Calculated properties

Within DFT (PBEsol), cubic intermetallic Hf2FeCu (Fm-3m) is found to have an elastic tensor component C12 of 131.6 GPa, an elastic tensor component C44 of 58.36 GPa, a maximum spin magnetic moment on a single atom of 0.542 μB, a Poisson's ratio (Voigt–Reuss–Hill average) of 0.355, an aggregate compressional wave velocity V_P of 4.255 km/s and a v_t (polycrystal) of 2.019 km/s.
tetragonal intermetallic CoPtNi2 (I-4m2) was studied in DFT (PBEsol), where its elastic tensor component C12 equals 197.1 GPa, its elastic tensor component C13 equals 194.4 GPa, its elastic tensor component C33 equals 345.8 GPa, its elastic tensor component C44 equals 143.6 GPa, its maximum spin magnetic moment on a single atom equals 1.798 μB and its Poisson's ratio (Voigt–Reuss–Hill average) equals 0.302.